Simulation summary

tetragonal PtPdAgSi in P4mm was studied in M06-SX, where its calculated band-gap energy equals 0.0 eV.
Within PBEsol+U, the (11-20) surface plane of trigonal UBi2O6 in P-3m1 (3.9 Å slab) is found to have a surface formation energy of 0.3 J m⁻².
orthorhombic YNiRh in Imma was studied in r2SCAN, where its average Y Bader charge equals 1.57 e, its average Ni Bader charge equals -0.49 e and its average Rh Bader charge equals -1.08 e.
tetragonal Sr2EuCu2NbO8 in I4/mcm was studied in r2SCAN, where its volume equals 12 A^3/atom.